First-principles data

Q: What does PBEsol give for a Mo atom occupying a Ge lattice site (Mo_Ge) in quartz-type germanium(IV) oxide (on 1 of 9 sublattice sites)?
A: The substitutional energy is 1.42 eV.

Task: estimate the r²SCAN result for the (0 1 1) facet of Zr-Cu compound ZrCu in P2₁/m (top layer Cu, then Zr).
Answer: surface energy per unit area 2.08 J m⁻²

Q: What does r2SCAN+rVV10 give for CsPt₂S₃ (cesium platinum sulfide) in R3̄m?
A: The in-plane electron effective mass m*ab is 0.42 m0 and the electron effective mass along [001] is 1.3 m0.

Task: estimate the r2SCAN with HSE06 band edges result for interstitial Y (Yᵢ) in hexagonal diyttrium dioxide sulfide in P3̄m1 (growth conditions giving the lowest defect formation energy).
Answer: formation energy with the Fermi level at midgap 3.09 eV